Calculated properties

1. MnSrB₂O₅ (Pbca): r²SCAN+U E(VB) − E(VB−1) in the spin channel of the valence-band maximum 0.00 eV
2. PrAsO₄ (001) surface (I4₁/a): HSE06, as a correction to r²SCAN (remark: 4f levels left out) surface ionisation potential at the HSE06 level 8.35 eV, surface electron affinity (EA) from the HSE06 hybrid functional 2.05 eV
3. monteponite (CdO), substitutional Nd on the Cd site (NdCd), under the most favorable growth conditions for the defect: r²SCAN with HSE06 band edges (remark: further charges may be stable; Its formation energy is below zero at every Fermi level, so either the crystal takes up this defect in bulk, or a competing phase that would limit it isn't listed) formation energy with the Fermi level at midgap -1.30 eV
4. Cs2HgSe2 (Pbam): r²SCAN+rVV10 ΔEf -1.05 eV atom⁻¹
5. K3GeSe3 (C2/m), at 300 K: r²SCAN+rVV10 lattice thermal conductivity κL 0.58 W m⁻¹ K⁻¹, κ_lat without phonon-isotope scattering 0.59 W m⁻¹ K⁻¹, lattice thermal conductivity at a crystallite size of 100 nm 0.53 W m⁻¹ K⁻¹, phonon thermal diffusivity Dph 0.45 mm²/s, volumetric heat capacity at constant volume 1.29 MJ/(m³ K), anharmonic phonon line width in % of frequency (heat-capacity-weighted average) 5.1
6. CuScS₂(112̄0)/hexagonal BN(0001): r²SCAN+rVV10 ideal work of separation (W_sep) 0.320 J m⁻², shortest interatomic distance across the interface 3.16 Å, interface dipole 0.545 eV
7. SnZnSrSe₄ (Ama2): r²SCAN+rVV10 and r²SCAN frequency of the most intense Raman mode 196 1/cm, strongest Raman peak area as % of total spectral area 43, Raman efficiency dS/dΩ of the most intense line 5100 ×10⁻⁹ per cm per sr, combined scattering efficiency of all Raman-active modes 12000 ×10⁻⁹ per cm per sr, mean ε∞ 6.13
8. AlN/AlₓGa₁₋ₓN (x = 0.625) heterojunction on a (0001) AlN substrate: HSE06 + SOC (remark: this method failed a lab check: barrier for holes) valence-band offset (AlN minus Al₀.₆₂₅Ga₀.₃₇₅N) -0.300 eV
9. ordered Cs₀.₅K₂.₅P (P3m1): PET-OMat-S (machine-learned potential) lowest zone-centre optic mode frequency (negative when imaginary) 46.60 1/cm
10. orthorhombic Bi₂SiO₅ (Cmc2₁), conduction-band electrons: HSE06 + SOC S at carrier concentration 1e+18 cm⁻³ and T = 600 K -566 uV/K, S at carrier concentration 1e+19 cm⁻³ and T = 600 K -368 uV/K, S at carrier concentration 1e+20 cm⁻³ and T = 600 K -178 uV/K, S at carrier concentration 1e+21 cm⁻³ and T = 600 K -34 uV/K
11. CoFeMn₂ (R3m): r2SCAN (remark: doubtful) lowest zone-centre optic mode frequency (negative when imaginary) 75.68 1/cm
12. ordered Ba₀.₅Sr₀.₅Zn₅ (Pmmm): r2SCAN magnitude of e²qQ/h at the Sr site 5.86 MHz, highest ν_NQR(Sr) 0.892 MHz
13. ZnRuSbO6 (P42nm): r²SCAN shifted to the HSE06 gap RI at 589 nm (polarization ⊥ c) 2.78, refractive index along the c axis at 589 nm 3.02
14. WCo7 (P-6m2), W 4f core level, reference: tungsten, in space group 229: r2SCAN binding energy relative to the Fermi level 31.28 eV, ΔBE -0.12 eV, initial-state contribution to the core-level shift 0.12 eV, final-state contribution to the core-level shift -0.24 eV
15. MgLa₃O (Cmmm): r²SCAN+rVV10 calculated electronic band gap 0.00 eV
16. AlFeMnW (F4̄3m), under biaxial strain of +1% in the (001) plane: HSE06 energy difference ΔE with respect to the unstrained lattice 4.233 meV/atom, mean in-plane stress σ∥ (positive = tensile) 5.508 GPa
17. HfLiRbF₆ (P3̄1c): HSE06 calculated electronic band gap 9.51 eV
18. Mg3Au2In (P4/mmm), (101) surface, 12.5 Å film: r²SCAN+D3(BJ)-ATM DOS within ~0.2 eV of EF 0.321 states/eV per atom
19. GaTi (P4/mmm): LDA calculated electronic band gap 0.00 eV
20. GaAl₅FeY₂ (I4mm): PBEsol ΔEf -0.46 eV atom⁻¹
21. ScHf2NiCu2Al3 (Amm2): r2SCAN scandium 3d occupation number per atom 1.8, Sc 3d-band center vs. EF (occupied states) -1.80 eV, hafnium 5d occupation number per atom 3.1, Hf 5d-band center vs. EF (occupied states) -2.09 eV, nickel 3d occupation number per atom 8.9, Ni 3d-band center vs. EF (occupied states) -2.34 eV
22. GdTe₃ (Cmcm): r²SCAN+rVV10 ρ 7.40 g/cc
23. (InₓLu₁₋ₓ)₂O₃ (x = 0.375) (Ia3̄), random mixed crystal: r2SCAN mixing enthalpy 23.4 meV/atom, alloy interaction parameter 0.250 eV per shared site, ρ 8.59 g/cc, unit-cell volume increase over the Vegard value 0.3 %
24. Al5PSb4 (R3m), +1% biaxial strain in the (0001) plane: LDA (remark: doubtful: the gap is so narrow that the bands may be inverted) hole effective mass (harmonic mean over directions) 0.187 m0